DFT results

NaPTeO5 (space group P-1), (100) surface, ending in TeO2 over O
functional: r2SCAN
empty surface states below conduction bottom: 0.19 eV
tensile surface stress averaged over directions: 0.1 N/m